BaMgF4 (Cmc21) was studied in DFT (r2SCAN), where its maximum effective transverse piezoelectric coefficient e_31,f equals 0.82 C m⁻² and its highest piezoelectric harvester figure of merit equals 5.7 GPa.